First-principles data

Calculations on MoVAs₂ [Pmc2₁] with DFT-r2SCAN yield an attenuation length at a wavelength of 30.4 nm from time-dependent DFT of 19.8 nm, an attenuation length at a wavelength of 58.4 nm from time-dependent DFT of 12.4 nm, a TDDFT reflectance at 30.4 nm of 0.37 % and a TDDFT reflectance at 58.4 nm of 27.1 %.